Computed values

BaLaGe (Pnma)
functional: r2SCAN meta-GGA
net moment per formula unit: 0.91 μB